compound  symmetry  theory  result
CsCl-type RuHf  -  PBEsol  mean linear thermal expansion coefficient at 300 K 6.187 10⁻⁶/K; mean Grüneisen parameter at 300 K 1.660; heat capacity at constant pressure at 300 K 48.24 J/(mol K); entropy at 298.15 K 67.58 J/(mol K)
Nb$_2$B  I4/mcm  r2SCAN  energy above hull 91 meV/atom; cohesive energy 6.85 eV/atom; states at Fermi level 0.54 per eV per atom; unenhanced Sommerfeld coefficient 3.84 mJ/(mol K²); density 7.92 g/cm³
Ti$_3$CrIr$_{12}$  P4/mmm  r2SCAN  energy above hull 5 meV/atom; cohesive energy 7.08 eV/atom; states at Fermi level 0.61 per eV per atom; unenhanced Sommerfeld coefficient 22.9 mJ/(mol K²); density 18.36 g/cm³; formation energy with spin-orbit coupling -0.643 eV/atom
Na$_5$PaS$_5$  C2/m  r2SCAN  isochoric heat capacity (50 K) 70 J/(mol K); isochoric heat capacity (100 K) 167 J/(mol K); isochoric heat capacity (200 K) 236 J/(mol K); isochoric heat capacity (298 K) 256 J/(mol K); isochoric heat capacity (600 K) 270 J/(mol K); isochoric heat capacity (1000 K) 273 J/(mol K)